Mg3B2 (R-3m) (spin-orbit: if heavy) was studied in linear response in r²SCAN, where its λ_ep equals 0.20.